Simulation summary

According to r2SCAN meta-GGA, AmOPZn [R-3m, #166] has an average volume of americium atoms by Bader partitioning of 18.9 Å3, an average volume of zinc atoms by Bader partitioning of 13.3 Å3, an average volume of phosphorus atoms by Bader partitioning of 23.5 Å3 and an average volume of oxygen atoms by Bader partitioning of 13.4 Å3.